Within r²SCAN+rVV10, NbO2I (Pnma) is found to have a cell volume (16 atoms) of 308.8 Å³ and a volume per atom of 19.30 Å³.
CoCr₂Mn (Pmmm) was studied in DFT-r2SCAN, where its conventional cell volume (4 atoms) equals 49.44 Å³.
Within rev-vdW-DF2, hexagonal GeSb4Te7 (P-3m1) is found to have a cell volume V (Z = 1) of 395.0 Å³ and a volume per atom of 32.92 Å³.
Ca₂O₆RuTb (P2₁/c) was studied in DFT-r2SCAN, where its volume of the unit cell (Z = 2) equals 256.2 Å³.
PbSnTe₂ (R3m) was studied in PET-MAD-S 1.6 (machine-learned potential), where its volume of the unit cell (hexagonal axes, 12 atoms) equals 427.7 Å³.
Within SG4, In3GaAsPSb2 (Cm) is found to have a cell volume (16 atoms) of 462.6 Å³.
Within DFT-PBEsol, Nb₂O₅ (Pmm2) is found to have a unit cell volume (14 atoms) of 172.5 Å³.
Within EAM (force field), AlCo₄Ti₃ (P4/mmm) is found to have a volume of the conventional unit cell of 112.2 Å³ and a number of atoms in the cell of 8.